Calculated properties

Q: What does r²SCAN with spin-orbit coupling give for Rb13Ag2P5 (P63/mmc) (temperature: 300, doping: 20)?
A: The n-type conductivity mass at 300 K and a doping level of 10²⁰ cm⁻³ is 0.41 m₀, the maximum n-type power factor at 300 K (τ = 10 fs) is 1.9 μW/(cm K²), the maximum n-type power factor along the best axis at 300 K (τ = 10 fs) is 2.2 μW/(cm K²), the hole conductivity effective mass m*_c (p = 10²⁰ cm⁻³, T = 300 K) is 3.35 m₀, the (S²σ)_max for hole doping (CRTA, τ = 10 fs, T = 300 K) is 6.7 μW/(cm K²) and the p-type PF_max (best axis, 300 K, τ = 10 fs) is 9.5 μW/(cm K²).